DFT-r2SCAN gives TlAlAs2 (space group I-42d, no. 122) a cell volume V (16 atoms) of 421.0 Å³ and a volume per atom of 26.31 Å³.
rev-vdW-DF2 gives K2PtS2 (space group Cmc21, no. 36) a cell volume V (Z = 4) of 493.7 Å³ and a volume per atom of 24.68 Å³.
DFT (LDA) predicts that SrCr2Sb2 (space group P-3m1, no. 164) has a cell volume V (5 atoms) of 127.3 Å³.
PET-OMat-S (machine-learned potential) predicts that CsCoCl3 (space group P63/mmc, no. 194) has a cell volume V of 284.6 Å³, a number of formula units Z of 2 and a volume per atom of 28.46 Å³.
MACE-MPA-0 (machine-learned potential) gives Zn2SiO4 phase II a cell volume V of 332.0 Å³ and a number of formula units Z of 4.
DFT-r2SCAN predicts that Ba2AlNbO6 (space group Fm-3m, no. 225) has a cell volume V of 506.8 Å³ and a number of formula units Z of 4.
r2SCANh gives CdAlPS (space group Pmn21, no. 31) a cell volume V (8 atoms) of 179.4 Å³ and a volume per atom of 22.43 Å³.
DFT-PBEsol gives Sc4Au4Sn3Ge (space group P-43m, no. 215) a cell volume V of 258.1 Å³ and a number of formula units Z of 1.
SevenNet-l3i5 (machine-learned potential) predicts that In5GeS4 (space group I4/m, no. 87) has a cell volume V of 449.2 Å³ and a number of formula units Z of 2.
DFT-HSE06 predicts that Ag2HgSiSTe3 (space group Cm, no. 8) has a cell volume V of 476.9 Å³ and a number of formula units Z of 2.
DFT-r2SCAN predicts that Pb3Se4 (space group C2/m, no. 12) has a cell volume V of 425.9 Å³ and a number of formula units Z of 2.
DFT-PBEsol predicts that NbWSi4 (space group C2/m, no. 12) has a cell volume V of 166.7 Å³ and a number of atoms in the cell of 12.
PET-OMat-S+D3(BJ) (machine-learned potential) predicts that HfZrO4 (space group Pc, no. 7) has a cell volume V of 134.6 Å³, a number of atoms in the cell of 12 and a volume per atom of 11.22 Å³.
DFT-HSE06 gives Sc2PSe (space group P4/mmm, no. 123) a cell volume V (4 atoms) of 77.09 Å³.
MACE-MPA-0 (machine-learned potential) predicts that NbCrW4CN5 (space group Pm, no. 6) has a cell volume V (Z = 1) of 118.8 Å³.
PBE+D3 gives zinc-blende AlAs a cell volume V of 185.4 Å³ and a number of formula units Z of 4.